{"compound": "V4Cr3Fe", "space_group": "P4/mmm", "method": "r²SCAN", "magnetisation μ_0M [T]": 0.16, "DOS spin polarization at E_F [%]": -55}
{"compound": "Y2GeO5", "space_group": "C2/c", "system": "(001) surface, ending in Y over O, from the bulk band edges", "method": "HSE", "CBM depth below vacuum [eV]": 0.96}
{"compound": "Rb3AlO3", "space_group": "C2/m", "system": "at 300 K", "method": "r²SCAN", "constant-volume heat capacity [MJ/(m³ K)]": 1.79, "cubic anharmonic force as a percentage of the harmonic force at classical thermal displacements": 19}
{"compound": "Cu9ZnGa2", "space_group": "P4/mmm, #123", "method": "PET-OMat-S (machine-learned potential)", "C44 [GPa]": 71.12, "Hill-averaged Poisson ratio": 0.345, "polycrystalline longitudinal sound velocity [km/s]": 4.494, "shear sound speed (polycrystalline) [km/s]": 2.186, "Debye temperature Θ_D from the average sound velocity [K]": 315.0}
{"compound": "BaInP", "space_group": "Pnma, #62", "method": "r2SCAN+rVV10", "average on-site force constant of Ba [N/m]": 65, "average on-site force constant of In [N/m]": 98, "average on-site force constant of P [N/m]": 87}
{"compound": "Cs5SiBiAs2", "space_group": "P21/m", "system": "(10-1) surface", "method": "r²SCAN", "remark": "perhaps lowered by a distortion", "specific surface energy [J/m²]": 0.10}
{"compound": "Ta2VCr3", "space_group": "R-3m, #166", "method": "r²SCAN", "intraband plasma frequency [eV]": 4.49, "RMS Fermi velocity [×10⁵ m/s]": 4.41, "product of resistivity and mean free path [×10⁻¹⁶ Ω m²]": 11.1, "lowest Drude plasma frequency [eV]": 4.36, "largest principal plasma frequency [eV]": 4.56, "resistivity–mean free path product along the best axis [×10⁻¹⁶ Ω m²]": 11.0}
{"compound": "Ni2AuGe4", "space_group": "R-3m, #166", "method": "PBEsol with spin–orbit coupling", "ρ(300 K) [μΩ cm]": 14.0}
{"compound": "Ni3Pt4", "space_group": "R3, #146", "method": "r²SCAN", "net spin moment [Bohr magnetons per atom]": 0.60}
{"compound": "c-boron phosphide", "method": "r2SCAN, for its lowest face", "surface formation energy per unit area [J/m²]": 2.08, "surface ionisation energy (IE) for this crystal face [eV]": 5.67}
{"compound": "cubic CdTe (111)B with a trigonal CaO2H2 (0001) overlayer", "method": "r2SCAN+rVV10 with HSE06 band edges", "VBO (CaO2H2 − CdTe) [eV]": -3.02, "CBO (CaO2H2 − CdTe) [eV]": 1.83}
{"compound": "alpha-strontium metasilicate", "space_group": "C2/c, #15", "method": "MACE-MPA-0 (a learned potential that was trained on PBE), at its own relaxed structure and not DFT's", "formation energy [eV/atom]": -2.98, "expt.": "formation enthalpy = -1633.9 kJ/mol, or -3.3868 eV/atom (298 K)"}
{"compound": "Li2BeSiO4", "space_group": "Pc", "system": "(010) surface", "method": "r2SCAN+rVV10", "specific surface energy [J/m²]": 1.00}
{"compound": "Ag2S3", "space_group": "Fdd2, #43", "method": "r²SCAN", "powder SHG coefficient [pm/V]": 27.6, "largest nonlinear optical coefficient d with fundamental and second harmonic polarised in the same direction [pm/V]": 48.8, "Miller δ [pm/V]": 0.122}
{"compound": "1L MoSSe (Se side down) in contact with RhTe2", "method": "r2SCAN+rVV10", "energy per unit area to separate the interface into unrelaxed slabs [J/m²]": 0.316, "interlayer distance [angstrom]": 3.43, "contact work function [eV]": 5.20, "vacuum level shift on adding the 2D layer [eV]": 0.355}
{"compound": "LaRhPd4", "space_group": "Cmmm, #65", "method": "r²SCAN", "main component V_zz of the EFG tensor at La [×10²¹ V/m²]": 9.78, "η of the EFG at La": 0.16, "La quadrupolar coupling magnitude [MHz]": 48.7, "highest La NQR frequency [MHz]": 10.4, "main component V_zz of the EFG tensor at Rh [×10²¹ V/m²]": -0.64, "η of the EFG at Rh": 0.22}
{"compound": "RbH3Te", "space_group": "Pnnm, #58", "method": "r2SCAN with spin–orbit coupling", "valence-band spin-splitting energy [meV]": 0.00, "coefficient α of the SOC-induced valence-band spin splitting [eV Å]": 0.00, "SOC-induced conduction-band spin splitting [meV]": 0.00, "conduction band spin splitting parameter α_c [eV Å]": 0.00}
{"compound": "LaCr4Al8", "space_group": "I4/mmm, #139", "method": "r²SCAN", "high-frequency edge of the phonon DOS [cm-1]": 383, "arithmetic mean of the phonon frequencies [cm-1]": 227, "Debye characteristic temperature from the first moment of the phonon spectrum [K]": 436, "maximum phonon gap width Δω_max [cm-1]": 0, "ZPE [meV atom⁻¹]": 42.3, "mass-specific isochoric heat capacity at 298 K [J/(g K)]": 0.518}
{"compound": "Hf2CTe", "space_group": "R3m, #160", "method": "r²SCAN", "ρλ product along the least favorable axis [×10⁻¹⁶ Ω m²]": 45.5}
{"compound": "NaNiF3", "space_group": "Pnma", "method": "r2SCAN+U and HSE06", "high-frequency relative permittivity": 2.21, "ε_ion": 3.90, "refractive index n": 1.49, "optical anisotropy Δn": 0.003, "optical reflectivity at photon energies below E_g": 0.038, "clamped-ion polarisability [Å³ per formula unit]": 3.87, "expt.": "refractive index = 1.462 (at 589 nm)"}
{"compound": "Rb2KCd2Cl7", "space_group": "I4/mmm, #139", "method": "r2SCAN+rVV10", "formation energy relative to the convex hull [meV atom⁻¹]": 34, "atomisation energy per atom [eV/atom]": 3.08, "ρ [g/cm3]": 3.24}
{"compound": "Zr6RuSe2", "space_group": "P-62m, #189", "system": "Mössbauer hyperfine parameters of 99Ru", "method": "r²SCAN", "Ru isomer shift relative to Ru metal [mm/s]": 0.29, "electric quadrupole interaction parameter eQV_zz for ruthenium [mm/s]": 1.27, "main component V_zz of the EFG tensor at Ru [×10²¹ V/m²]": 16.3, "η of the EFG at Ru": 0.00}
{"compound": "Mg2ZrNi", "space_group": "Cmcm, #63", "method": "r²SCAN", "V/N [Å3/atom]": 19.5}
{"compound": "BaNi2Si2", "space_group": "Cmcm, #63", "method": "r²SCAN", "intraband plasma frequency [eV]": 3.22, "RMS Fermi velocity [×10⁵ m/s]": 5.02, "product of resistivity and mean free path [×10⁻¹⁶ Ω m²]": 24.7, "lowest Drude plasma frequency [eV]": 2.88, "largest principal plasma frequency [eV]": 3.40, "resistivity–mean free path product along the best axis [×10⁻¹⁶ Ω m²]": 23.1}
{"compound": "Sr3Fe2WO9", "space_group": "C2/m, #12", "system": "(0 0 1)-oriented surface, top layer a half-occupied layer of Fe2O2, then O", "method": "r2SCAN+U", "specific surface energy [J/m²]": 1.18}
{"compound": "YAgGa", "space_group": "C2/m", "method": "r²SCAN", "ρλ product along the least favorable axis [×10⁻¹⁶ Ω m²]": 26.4}
{"compound": "α-La2W2O9", "method": "r²SCAN", "centre of the most intense infrared absorption band [cm-1]": 557, "intensity of the strongest infrared line [km/mol]": 1454, "total intensity of the IR-active modes [km/mol]": 14240, "highest LO frequency of the IR-active modes [cm-1]": 921}
{"compound": "Sr5Ge2N6", "space_group": "C2/c, #15", "system": "(0 0 1)-oriented surface, top layer Sr, then N", "method": "r²SCAN", "specific surface energy [J/m²]": 1.08}
{"compound": "SiP2S6 bilayer", "method": "r2SCAN+rVV10", "remark": "this method failed a lab check: work of separation", "interlayer separation energy [J/m²]": 0.266}
{"compound": "C17H16N2S", "space_group": "P-1, #2", "method": "r2SCAN+rVV10", "single-crystal elastic constant C45 [GPa]": 0.5, "single-crystal elastic constant C46 [GPa]": 2.9, "single-crystal elastic constant C56 [GPa]": -2.2}
{"compound": "AuAl3P4", "space_group": "P3m1, #156", "method": "SG4", "lowest optical phonon frequency at Γ (imaginary shown as negative) [cm-1]": 46.14}
{"compound": "RuPd2NiSi4", "space_group": "Pm, #6", "method": "N12-SX", "DOS within ~0.2 eV of E_F [states/eV per atom]": 0.146}